| Compound | Symmetry | Theory | Cell volume (16 atoms) [Å³] | Volume per atom [Å³] |
|---|---|---|---|---|
| Zr5Pb3 | P63/mcm | PBEsol | 366.7 | 22.92 |